DFT results

| Compound | Symmetry | Theory | Volume of the conventional unit cell [Å³] | Number of atoms in the cell | Volume per atom [Å³] |
|---|---|---|---|---|---|
| Ti3Nb3Al2C4 | P-3m1 | PBEsol | 154.1 | 12 | 12.84 |